DFT results

At the r2SCAN+rVV10 level, YLuTa₂N₄O₂ (Fmm2) (constrained to the LaLuTa₂N₄O₂ lattice) shows a strong-absorption onset (α = 10 μm⁻¹) of 2.100 eV, a R at 589 nm of 32.25 %, a 589 nm refractive index of 3.560, a k (589 nm) of 0.474, a 193 nm refractive index of 2.055 and a k (193 nm) of 1.514.
According to r2SCAN meta-GGA, a (100)-oriented β-Au₂Al surface (terminated by half a plane of Au over half a plane of Au and Au) has a mean in-plane tensile surface stress of 2.6 N/m.
According to r2SCAN+U, BaCrV₂O₈ (P3̄m1) has an energy above the hull (EAH) of 53 meV per atom and a theoretical density of 3.84 g/cm³.
At the r2SCAN meta-GGA level, Si₂BP (I4̄2d) shows a B_0 of 126 GPa.
At the HSE06 hybrid DFT level, NaRa₂IrO₆ (Fm3̄m) shows a computed band-gap energy of 0.00 eV.
According to r2SCAN+rVV10, ordered Sb₂Se₁.₅S₁.₅ (P2₁/m) has an E_form of -0.30 eV/atom.
At the r2SCAN meta-GGA level, Sc3Cu2Ga9 (Immm) shows an average interband ε₂ between 800 and 2500 nm of 41.
At the r2SCAN+rVV10 shifted to the HSE06 gap level, Rb2NdErTe4 (P2/m) (remark: 4f levels left out) shows a computed absorption onset relative to the band gap of 0.74 eV, a direct optical absorption onset E_onset at 10 μm⁻¹ of 2.82 eV, a direct absorption coefficient at 589 nm of 0.14 per μm and a theoretical maximum power conversion efficiency of a 0.5 μm thick solar cell from direct absorption of 10.4 %.
According to DFT-LDA, BaIrAlO₆ (P3̄1c) has a computed band-gap energy of 0.00 eV.
According to r2SCAN meta-GGA, Y₄ScS₇ (Cm) has a bare Drude plasma energy of 2.08 eV, a smallest eigenvalue of the unscreened plasma frequency tensor of 0.81 eV, a lowest plasmon frequency of 1.21 eV, a threshold photon energy ħω_ib for interband absorption of 0.93 eV, a transparency window width above the plasmon energy of 0.00 eV and a solar absorptance α_s (opaque) of 77 %.
At the r2SCAN+rVV10 level, K2Sn3Br8 (C2/m) shows a m_h* along b of 1.9 m0, a m_h at 3° to [100] of 4.3 m0 and a m_h* (3° from c*) of 8.6 m0.
According to r2SCAN + SOC, hole transport in Cs₂PdAs₂ (Cmcm) (remark: The undoped crystal's own electrons and holes change the coefficient by 10 μV/K or more up to 10¹⁹ per cm³ at 900 K, and the second set's often at heavier doping and lower temperature too. Those values hang on the gap, and on giving electrons and holes the same relaxation time. r2SCAN usually makes a gap too narrow. HSE06 gives these bands a gap of 1.40 eV) has a thermopower at 600 K for a doping level of 1e+18 cm⁻³ of 728 μV/K, a thermopower at 600 K for a doping level of 1e+19 cm⁻³ of 532 μV/K, a thermopower at 600 K for a doping level of 1e+20 cm⁻³ of 335 μV/K and a thermopower at 600 K for a doping level of 1e+21 cm⁻³ of 144 μV/K.
At the r2SCAN meta-GGA level, ErSi (Cmcm) shows a theoretical density of 7.79 g/cm³, an energy above the convex hull of competing phases of -69 meV per atom and a density of states at the Fermi energy of 0.45 per eV per atom. As measured, it has a density of 7.852 g/cm³ (TlI type, X-ray).
According to r2SCAN meta-GGA, perovskite TbRhO₃ (T = 300 K) has a single-grain lattice thermal conductivity κ_l (a axis, 100 nm grain) of 4.7 W/m·K, a single-grain lattice thermal conductivity κ_l (b axis, 100 nm grain) of 4.1 W/m·K and a κ_L ∥ c (within one 100 nm grain) of 3.8 W/m·K.
According to HSE06 hybrid DFT, Ag₂HgSnSTe₃ (Cm) has a computed maximum bandgap in the neighbourhood of the Fermi energy of 0.406 eV and a computed occupied-unoccupied gap of 0.406 eV.
According to r2SCAN meta-GGA, Pd₉Au₂Bi (P4/mmm) has a plasma frequency ω_p of 2.99 eV, an rms electron group velocity at E_F of 2.73 ×10⁵ m/s, a product of electrical resistivity ρ and carrier mean free path λ of 18.6 ×10⁻¹⁶ Ω m², a min. plasma freq. of 2.83 eV, an ω_p,max of 3.06 eV and a ρ × λ (best axis) of 17.7 ×10⁻¹⁶ Ω m².
According to GGA-PBEsol, Cu3VSe4 (P-43m) (started as P-43m) has a relative total energy (Imm2 phase taken as zero) of -137.4 meV per atom.
According to r2SCAN + SOC, hole transport in Ag₂HgGeO₄ (Fmm2) (remark: The undoped crystal's own electrons and holes change the coefficient by 10 μV/K or more up to 10²¹ per cm³ at 300 K, up to 10²¹ at 600 K and up to 10²¹ at 900 K, and the second set's often at heavier doping and lower temperature too. Those values, of which some even have their sign reversed, hang on the overlap, and on giving electrons and holes the same relaxation time. r2SCAN can close a real gap. HSE06 gives these bands a gap of 0.81 eV) has a thermopower at 600 K for a doping level of 1e+18 cm⁻³ of -47 μV/K, a thermopower at 600 K for a doping level of 1e+19 cm⁻³ of -46 μV/K, a thermopower at 600 K for a doping level of 1e+20 cm⁻³ of -33 μV/K and a thermopower at 600 K for a doping level of 1e+21 cm⁻³ of 62 μV/K.
At the GGA-PBEsol level, FeNiCu₂ (I4̄m2) shows a mean density of states in a window of roughly ±0.2 eV centred on E_F of 0.826 states/eV per atom, a mean Fermi velocity ⟨v_F⟩ of 2.803 10⁵ m/s, a spin polarization near E_F of -62.07 %, a G_VRH of 72.35 GPa, a modulus of elasticity (Hill average) of 192.4 GPa and a second-order elastic constant C11 of 237.2 GPa.
At the r2SCAN meta-GGA level, tetragonal CeC2 (I4/mmm) shows a main component V_zz of the EFG tensor at C of -5.65 ×10²¹ V/m² and an EFG asymmetry parameter η at the C site of 0.00.
At the r2SCAN meta-GGA level, Nb₂Fe₃Ru (R3̄m) shows a main component V_zz of the EFG tensor at Nb of 1.26 ×10²¹ V/m², an EFG asymmetry parameter η at the Nb site of 0.00, a magnitude of e²qQ/h at the Nb site of 9.72 MHz, a highest ν_NQR(Nb) of 1.62 MHz, a main component V_zz of the EFG tensor at Fe of -4.15 ×10²¹ V/m² and an EFG asymmetry parameter η at the Fe site of 0.35.
At the r2SCAN+U level, Ba2NiO4 (I4/mmm) shows a computed band gap of the insulating spin channel of 2.00 eV.
At the r2SCAN+U level, Li₆MnFe₃(PO₄)₆ (P1) shows an O 2p electron count per atom (filled states) of 5.1 and a VBM-referenced center of mass of the occupied O 2p partial DOS of -3.32 eV.
According to r2SCAN+rVV10, a-Si₀.₅₆Al₀.₃₅Zr₀.₀₉O₁.₀₃N₀.₅₃ (remark: a learned potential made the glass) has a mass per unit volume of 3.12 g/cm³.